DFT results

crystal & symmetry & method & result \\
\hline
ordered ZnSe₀.₅Te₀.₅ & P3m1 & Stillinger-Weber (force field) & unit cell volume (4 atoms) 102.6 Å³ \\
TlAlZr₂O₆ (thallium aluminum zirconium oxide) & Amm2 & MACE-MPA-0 (machine-learned potential) & volume of the unit cell 375.7 Å³; number of formula units Z 2 \\
NaNbO₃ (sodium niobium oxide) & R3c & r2SCAN & volume of the conventional unit cell (hexagonal axes) 359.1 Å³; number of formula units Z 6 \\
Nb₃Ru₄Ag intermetallic & I4/mmm & r²SCAN+SOC & volume of the conventional unit cell (Z = 2) 250.1 Å³ \\
TaMo₆ intermetallic & R3̄m & r2SCAN & unit cell volume (hexagonal axes, 21 atoms) 334.3 Å³ \\
Rb2TiP2 & Ibam & r²SCAN+rVV10 & unit-cell volume (Z = 4) 625.2 Å³ \\
sulphotsumoite (Bi₃Te₂S) & - & PBE+D3(BJ) & volume of the unit cell 375.3 Å³; number of formula units Z 2; volume per atom 31.28 Å³ \\
Rb₂H₂S & C2/c & WC & unit cell volume (Z = 4) 452.9 Å³ \\
beta-Ge₃N₄ & - & PET-OMat-S+D3(BJ) (machine-learned potential) & unit-cell volume 174.9 Å³; number of atoms in the cell 14 \\
Ba₂PtAlSi₂ (barium platinum aluminum silicide) & P6̄m2 & r2SCAN & volume of the unit cell (6 atoms) 160.5 Å³; volume per atom 26.75 Å³ \\
Mg₂RhZn₃ intermetallic & R3̄m & r2SCAN & volume of the conventional unit cell (hexagonal axes, Z = 3) 281.5 Å³; volume per atom 15.64 Å³ \\
ZnO (zinc oxide) & Cmc2₁ & rigid-ion Morse (force field) & unit cell volume (Z = 4) 93.04 Å³ \\